First-principles data

Q: What does DFT-PBEsol give for ZnCdO2 [Cm]?
A: The unit cell volume is 329.9 Å³ and the number of formula units Z is 6.